DFT results

Compound  Space group  Method  Remark  Result
InSc3Al2N6  P3m1  GGA-PBEsol  -  unit-cell volume 157.4 Å³; number of formula units Z 1
SnBrI  P3m1  optB88-vdW  -  unit cell volume 116.2 Å³; number of atoms in the cell 3
La2Pt8Cu2Al3Ga  Pm  r²SCAN  -  unit cell volume 278.1 Å³; number of formula units Z 1; volume per atom 17.38 Å³
In2B2N3P  Cm  MACE-MPA-0 (machine-learned potential)  doubtful: it relaxed to a cell whose proportions differ from the given one's by over 8%  unit-cell volume 194.9 Å³; number of atoms in the cell 16